According to r2SCAN, Rb2TiH6 (#187) has a unit cell volume (9 atoms) of 179.5 Å³ and a volume per atom of 19.95 Å³. At the PBEsol+U level, MgSeO4 (Cmcm) shows a unit cell volume (Z = 4) of 295.6 Å³. At the PBEsol level, In4SbSe3 (#139) shows a unit cell volume (16 atoms) of 402.1 Å³. According to r2SCAN, TlPHS3 (#12) has a unit cell volume of 537.4 Å³, a number of atoms in the cell of 24 and a volume per atom of 22.39 Å³. According to SevenNet-0 (machine-learned potential), TiRh2Si (Fmmm) has a unit cell volume (16 atoms) of 223.8 Å³ and a volume per atom of 13.99 Å³. According to PBEsol, Zr3O (#36) has a unit cell volume (Z = 4) of 279.0 Å³ and a volume per atom of 17.44 Å³. According to r2SCAN, ScWC2 (I41/amd) has a unit cell volume of 175.4 Å³ and a number of atoms in the cell of 16. According to PBEsol, Ba (#229) has a unit cell volume of 116.1 Å³ and a number of atoms in the cell of 2. At the r²SCAN+rVV10 level, Sc3BSe6 (#1) shows a unit cell volume (80 atoms) of 1806 Å³. According to r²SCAN+rVV10, ordered BaMg0.5Cd1.5Bi2 (#129) has a unit cell volume (20 atoms) of 640.6 Å³. At the HSE06 level, ScNi5Al4 (#123) shows a unit cell volume (10 atoms) of 125.0 Å³ and a volume per atom of 12.50 Å³. At the MS2 level, Au5CuSn6 (#164) shows a unit cell volume (12 atoms) of 257.2 Å³.